CsNi2S2 [I4/mmm] by DFT-r2SCAN (remark: the magnetic order is undecided) -> site magnetic moment (max.) 0.95 μB, magnetization 0.00 T, magnitude of the spin polarization at the Fermi level 0.0 %, magnetic energy difference ΔE = E_other − EFM (lowest-energy other order) -3 meV per magnetic atom
O1 V1 [P63/mmc] by DFT-HSE06 -> site magnetic moment (max.) 2.10 μB, magnetization 0.00 T
Cl6 Ni1 Pd1 [R-3] by r²SCAN+rVV10 -> site magnetic moment (max.) 1.49 μB, magnetization 0.00 T, magnetic energy difference ΔE = E_other − EFM (lowest-energy other order) -7 meV per magnetic atom
B2 Pu3 [Amm2] by DFT-PBE -> site magnetic moment (max.) 4.77 μB, magnetization 0.00 T, magnitude of the spin polarization at the Fermi level 0.0 %, magnetic energy difference ΔE = E_other − EFM (lowest-energy other order) -186 meV per magnetic atom